Calculated properties

1. PSeCl in C2/m: r2SCAN+rVV10 cell volume (Z = 4) 316.6 Å³, volume per atom 26.38 Å³
2. TaMo2BC in Pmc2_1: PET-MAD-S 1.6 (machine-learned potential) cell volume 115.4 Å³, number of formula units Z 2